{"compound": "Sc5Sn6Y5", "space_group": "No. 38", "method": "r2SCAN", "mean net atomic charge of Y from Bader analysis [e]": 1.27, "mean net atomic charge of Sc from Bader analysis [e]": 1.36, "mean net atomic charge of Sn from Bader analysis [e]": -2.19}
{"compound": "Ga2Sr3Zn9", "space_group": "No. 71", "method": "r2SCAN", "mean net atomic charge of Sr from Bader analysis [e]": 1.33, "mean net atomic charge of Zn from Bader analysis [e]": -0.36, "mean net atomic charge of Ga from Bader analysis [e]": -0.38}
{"compound": "Cs4K2BiP", "space_group": "P-6m2", "method": "r2SCAN+rVV10", "mean net atomic charge of Cs from Bader analysis [e]": 0.61, "mean net atomic charge of K from Bader analysis [e]": 0.70, "mean net atomic charge of Bi from Bader analysis [e]": -1.88, "mean net atomic charge of P from Bader analysis [e]": -1.96}
{"compound": "Na2SrSnS4", "space_group": "R3c", "method": "r2SCAN", "mean net atomic charge of Na from Bader analysis [e]": 0.86, "mean net atomic charge of Sr from Bader analysis [e]": 1.58, "mean net atomic charge of Sn from Bader analysis [e]": 1.56, "mean net atomic charge of S from Bader analysis [e]": -1.21}